Computed values

At the r2SCAN meta-GGA level, Sc6SbS4 (space group No. 63) shows a shear modulus of 43 GPa.
At the r2SCAN meta-GGA level, SrAg12 (space group No. 139) shows a shear modulus of 22.9 GPa, a Young's modulus of 62.9 GPa, a Poisson ratio of 0.37, a density of 9.11 g/cm³, a hydrostatic bulk modulus of 82.8 GPa and a universal anisotropy index of 0.85.
At the r²SCAN+rVV10 level, Ba3P2Se8 (space group P21/c) shows a shear modulus of 15.7 GPa, a Young's modulus of 40.6 GPa, a Poisson ratio of 0.30, a density of 4.83 g/cm³, a hydrostatic bulk modulus of 33.2 GPa and a universal anisotropy index of 0.36.
According to r²SCAN+rVV10, α-As2Te3 (space group No. 12) has a shear modulus of 18 GPa and a Young's modulus of 45 GPa.
At the r²SCAN+rVV10 level, V2Ru (space group I4/mmm) shows a shear modulus of 117 GPa and a Young's modulus of 304 GPa.
According to r2SCAN meta-GGA, CaAu5In (space group No. 119) has a shear modulus of 19.3 GPa, a Young's modulus of 54.7 GPa, a Poisson ratio of 0.41, a density of 13.5 g/cm³, a hydrostatic bulk modulus of 106 GPa and a universal anisotropy index of 2.1.
At the r2SCAN meta-GGA level, Hf5Ru3 (space group No. 123) shows a shear modulus of 88.2 GPa, a Young's modulus of 226 GPa, a Poisson ratio of 0.28, a density of 13.8 g/cm³, a hydrostatic bulk modulus of 170 GPa and a universal anisotropy index of 0.18.
According to r2SCAN meta-GGA, Sc3Mg2Ru (space group No. 65) has a shear modulus of 37.8 GPa, a Young's modulus of 95.4 GPa, a Poisson ratio of 0.26, a density of 3.78 g/cm³, a hydrostatic bulk modulus of 64.5 GPa and a universal anisotropy index of 1.1.
At the r2SCAN meta-GGA level, ZrNbGe (space group No. 139) shows a shear modulus of 67.7 GPa, a Young's modulus of 177 GPa, a Poisson ratio of 0.31, a density of 7.63 g/cm³, a hydrostatic bulk modulus of 152 GPa and a universal anisotropy index of 3.4.
According to r2SCAN meta-GGA, CaScMg (space group No. 129) has a shear modulus of 23.1 GPa, a Young's modulus of 55.9 GPa, a Poisson ratio of 0.21, a density of 2.06 g/cm³, a hydrostatic bulk modulus of 31.9 GPa and a universal anisotropy index of 0.54.
At the r2SCAN meta-GGA level, BaRh2Cu (space group No. 160) shows a shear modulus of 30.1 GPa, a Young's modulus of 80.2 GPa, a Poisson ratio of 0.33, a density of 7.49 g/cm³, a hydrostatic bulk modulus of 73.5 GPa and a universal anisotropy index of 7.0.
According to r2SCAN meta-GGA, HfZr3Fe4 (space group No. 123) has a shear modulus of 63.0 GPa, a Young's modulus of 163 GPa, a Poisson ratio of 0.29, a density of 8.79 g/cm³, a hydrostatic bulk modulus of 131 GPa and a universal anisotropy index of 0.78.
In the lab, CsClO4 (Pnma) shows a density of 3.317 g/cm³ (277 K) and a bulk modulus of 15 GPa. According to r2SCAN meta-GGA, CsClO4 (space group Pnma) has a shear modulus of 5.0 GPa, a Young's modulus of 13.6 GPa, a Poisson ratio of 0.35, a density of 3.32 g/cm³, a hydrostatic bulk modulus of 15.1 GPa and a universal anisotropy index of 1.7.
At the r²SCAN+U level, Ba2CuMoO6 (space group No. 36) shows a shear modulus of 56 GPa and a Young's modulus of 144 GPa.
According to r2SCAN meta-GGA, Ba3Sr2Ca4Mg3Si6O24 (space group No. 143) has a shear modulus of 66.4 GPa, a Young's modulus of 166 GPa, a Poisson ratio of 0.25, a density of 4.29 g/cm³, a hydrostatic bulk modulus of 112 GPa and a universal anisotropy index of 0.24.
At the r2SCAN meta-GGA level, Ca4MgB3N6 (space group No. 229) shows a shear modulus of 43.3 GPa, a Young's modulus of 113 GPa, a Poisson ratio of 0.31, a density of 2.78 g/cm³, a hydrostatic bulk modulus of 98.5 GPa and a universal anisotropy index of 0.11.
At the r2SCAN meta-GGA level, MnFeAl2 (space group No. 139) shows a shear modulus of 70.2 GPa, a Young's modulus of 176 GPa, a Poisson ratio of 0.25, a density of 5.11 g/cm³, a hydrostatic bulk modulus of 119 GPa and a universal anisotropy index of 2.9.
At the r2SCAN meta-GGA level, Li6Nd(BO3)3 (space group No. 14) shows a shear modulus of 39.3 GPa, a Young's modulus of 101 GPa, a Poisson ratio of 0.29, a density of 3.08 g/cm³, a hydrostatic bulk modulus of 78.5 GPa and a universal anisotropy index of 0.49.
According to r2SCAN meta-GGA, La8NiCu2 (space group No. 12) has a shear modulus of 11.0 GPa, a Young's modulus of 30.2 GPa, a Poisson ratio of 0.37, a density of 6.71 g/cm³, a hydrostatic bulk modulus of 38.9 GPa and a universal anisotropy index of 2.4.
According to r2SCAN meta-GGA, HIO3 (space group P212121) has a shear modulus of 16 GPa and a Young's modulus of 39 GPa.
Measurements on IrTe2 (P-3m1) find a density of 10.3 g/cm³ (X-ray density) and a bulk modulus of 126 GPa. At the r2SCAN meta-GGA level, IrTe2 (space group C2/m) shows a shear modulus of 53.1 GPa, a Young's modulus of 134 GPa, a Poisson ratio of 0.27, a density of 10.2 g/cm³, a hydrostatic bulk modulus of 89.8 GPa and a universal anisotropy index of 0.64.
According to r2SCAN meta-GGA, Ba2Nb5O9 (space group No. 123) has a shear modulus of 116 GPa and a Young's modulus of 289 GPa.
At the r2SCAN meta-GGA level, YCoAl4 (space group Pmma) shows a shear modulus of 78 GPa and a Young's modulus of 188 GPa.
At the r2SCAN meta-GGA level, Sr2AuAl3 (space group No. 69) shows a shear modulus of 23.9 GPa, a Young's modulus of 60.6 GPa, a Poisson ratio of 0.27, a density of 4.70 g/cm³, a hydrostatic bulk modulus of 36.6 GPa and a universal anisotropy index of 2.2.